Simulation summary

AgBr₃ (space group R3̄m) by vdW-DF-cx (remark: doubtful: it relaxed to a cell whose proportions differ from the given one's by over 8%) => cell volume (hexagonal axes) 354.6 Å³, number of formula units Z 3, volume per atom 29.55 Å³
CuSe (space group F4̄3m) by DFT (PBEsol) => cell volume 158.0 Å³, number of formula units Z 4, volume per atom 19.76 Å³
RhPd₂Zn₃Ga₃ (space group P6̄2m) by r2SCAN meta-GGA => cell volume 131.9 Å³, number of atoms in the cell 9
MoPt₃Al₂ (space group P4/mmm) by r2SCAN meta-GGA => cell volume (Z = 1) 87.42 Å³
Sr8Mg2Ga (space group C2/m) by r2SCAN meta-GGA => cell volume 961.0 Å³, number of formula units Z 2
WMoSe₂S₂ (space group P6̄m2) by HSE06+D3 => cell volume 106.4 Å³, number of formula units Z 1
SrAlSiN3 (space group Cc) by r2SCAN meta-GGA => cell volume (Z = 4) 293.3 Å³
VNiSi₄ (space group R3̄m) by DFT (PBEsol) => cell volume (hexagonal axes, 18 atoms) 248.7 Å³
Hg₅Se₄Te (space group I4̄m2) by Stillinger-Weber (force field) => cell volume 584.0 Å³, number of formula units Z 2, volume per atom 29.20 Å³
MnSiO₃ (space group Pnma) by r2SCAN+U => cell volume (20 atoms) 172.8 Å³
Sc₄C₂SSe (space group P6̄m2) by MACE-MPA-0 (machine-learned potential) => cell volume 126.8 Å³, number of formula units Z 1
NbGe2 (space group P6222) by revTPSS => cell volume 142.7 Å³, number of formula units Z 3
CuPt (space group Pm3̄m) by DFT (PBE) => cell volume 27.62 Å³, number of formula units Z 1, volume per atom 13.81 Å³
NaAgI₂ (space group P3m1) by r2SCAN meta-GGA => cell volume (4 atoms) 140.8 Å³
A15 Nb3Ga (space group Pm-3n) by DFT (PBE) => cell volume (Z = 2) 139.1 Å³
CsVOBrCl3 (space group P1) by r2SCAN meta-GGA => cell volume (Z = 1) 203.7 Å³
InGaN₂ (space group R3̄m) by LAK => cell volume (hexagonal axes) 135.3 Å³, number of formula units Z 3, volume per atom 11.27 Å³
CaAgBi (space group P6₃mc) by r2SCAN+rVV10 => cell volume 156.5 Å³, number of formula units Z 2
monoclinic WP₂ by r2SCAN meta-GGA => cell volume (12 atoms) 176.5 Å³
CsS₃Cl (space group R3m) by DFT (PBEsol) => cell volume (hexagonal axes, Z = 3) 588.9 Å³
ordered Hf₀.₅Zr₁.₅SnAs (space group P3m1) by r2SCAN meta-GGA => cell volume 178.1 Å³, number of atoms in the cell 8
SrPt₂Hg₂ (space group I4/mmm) by DFT (PBE) => cell volume 238.2 Å³, number of atoms in the cell 10
Th4C2Cl5 (space group Immm) by r2SCAN meta-GGA => cell volume 508.2 Å³, number of atoms in the cell 22, volume per atom 23.10 Å³
FeCu (space group P4/mmm) by EAM (force field) => cell volume 23.98 Å³, number of atoms in the cell 2, volume per atom 11.99 Å³